Computed values

crystal	symmetry	method	result
c-boron monophosphide	-	PET-OMat-S (machine-learned potential)	unit cell volume 93.88 Å³; number of atoms in the cell 8
Mn2Si3	P-4c2	DFT-r2SCAN	unit cell volume 250.0 Å³; number of formula units Z 4
AuIn4	I41/a	MACE-MPA-0 (machine-learned potential)	unit cell volume (Z = 4) 511.5 Å³; volume per atom 25.58 Å³
NaHSn2O5	Cm	DFT-PBE	unit cell volume 246.6 Å³; number of atoms in the cell 18
InBiOS2	P4/nmm	DFT (LDA)	unit cell volume 193.5 Å³; number of atoms in the cell 10; volume per atom 19.35 Å³
CuVO7Se2	P21/c	r²SCAN+U	unit cell volume 598.8 Å³; number of atoms in the cell 44
TiCs2BrI5	I4mm	optB88-vdW	unit cell volume (Z = 2) 741.5 Å³
Be2PH	Pmc21	r²SCAN+rVV10	unit cell volume (Z = 4) 177.9 Å³